DFT-LDA run on Ge2SSeTe2 in P3m1 finished: unit cell volume = 136.4 Å³, number of formula units Z = 1
PET-OMAD-S (machine-learned potential) run on WMo2 in I4/mmm finished: cell volume = 92.72 Å³, number of formula units Z = 2, volume per atom = 15.45 Å³